r²SCAN+U predicts that trigonal Ba$_{3}$MgPu$_{2}$O$_{9}$ (space group P-3m1) has an energy above hull of 0.0 meV/atom and a density of 7.69 g/cm³.
r²SCAN+rVV10 gives rhombohedral AcMgGeCl (space group R-3m) an energy above hull of 8 meV/atom, a cohesive energy of 4.18 eV/atom, a density of 5.40 g/cm³ and a formation energy with spin-orbit coupling of -1.417 eV/atom.
r²SCAN gives monoclinic CsSc$_{5}$S$_{8}$ (space group C2/m) an energy above hull of 2 meV/atom, a cohesive energy of 5.35 eV/atom and a density of 3.15 g/cm³.
r²SCAN predicts that CaAcAl3O7 (space group Cmm2) has an energy above hull of 1 meV/atom, a cohesive energy of 6.46 eV/atom, a density of 4.73 g/cm³ and a formation energy with spin-orbit coupling of -3.437 eV/atom.
r²SCAN gives rhombohedral Cs$_{3}$Rb$_{3}$MgF$_{8}$ (space group R-3m) an energy above hull of 59 meV/atom, a cohesive energy of 3.91 eV/atom and a density of 3.87 g/cm³.
r²SCAN+U predicts that tetragonal Ra$_{2}$MnTaO$_{6}$ (space group I4/mmm) has an energy above hull of 29 meV/atom, a density of 9.20 g/cm³ and a formation energy with spin-orbit coupling of -2.967 eV/atom.
r²SCAN+rVV10 gives orthorhombic CsK$_{2}$MgBr$_{5}$ (space group Immm) an energy above hull of 28 meV/atom, a cohesive energy of 3.23 eV/atom and a density of 3.43 g/cm³.
r²SCAN+U+rVV10 predicts that rhombohedral Cs$_{3}$ZnMn$_{2}$Cl$_{9}$ (space group R3m) has an energy above hull of 8 meV/atom and a density of 3.69 g/cm³.
r²SCAN predicts that tetragonal CaAgMgF$_{6}$ (space group P4$_{2}$nm) has an energy above hull of 86 meV/atom, a cohesive energy of 4.38 eV/atom and a density of 3.87 g/cm³.
r²SCAN gives triclinic CaAuF$_{5}$ (space group P-1) an energy above hull of 68 meV/atom, a cohesive energy of 3.89 eV/atom, a density of 4.64 g/cm³ and a formation energy with spin-orbit coupling of -2.489 eV/atom.
When CdO (Fm-3m) is measured, the cohesive energy is 148 kcal/mol. When CdO (rock-salt, Fm-3m) is measured, the density is 8.15 g/cm³. r²SCAN gives tetragonal CdO (space group I4/m) an energy above hull of 171 meV/atom, a cohesive energy of 3.04 eV/atom and a density of 5.52 g/cm³.
Experimentally, Na6Mg2(CO3)4(SO4) (Fd-3) has a density of 2.549 g/cm³ (tychite). r²SCAN predicts that tychite (Na$_{6}$Mg$_{2}$(CO$_{3}$)$_{4}$(SO$_{4}$)) has an energy above hull of 0.0 meV/atom, a cohesive energy of 5.09 eV/atom and a density of 2.62 g/cm³.
As measured, RbLuO2 (R-3m) has a density of 7.6 g/cm³. r²SCAN gives rhombohedral RbLuO$_{2}$ (space group R-3m) an energy above hull of 0.0 meV/atom, a cohesive energy of 5.64 eV/atom and a density of 7.47 g/cm³.
r²SCAN+rVV10 gives monoclinic Cu$_{2}$HfSe$_{3}$ (space group P2$_{1}$/m) an energy above hull of 44 meV/atom, a cohesive energy of 4.65 eV/atom, a density of 7.00 g/cm³ and a formation energy with spin-orbit coupling of -0.804 eV/atom.
r²SCAN predicts that monoclinic Na$_{2}$(OH)Cl (space group P2$_{1}$/m) has an energy above hull of 2 meV/atom, a cohesive energy of 3.43 eV/atom and a density of 2.17 g/cm³.
r²SCAN gives monoclinic LaAuO$_{3}$ (space group P2$_{1}$/m) an energy above hull of 26 meV/atom, a cohesive energy of 5.24 eV/atom, a density of 8.09 g/cm³ and a formation energy with spin-orbit coupling of -2.084 eV/atom.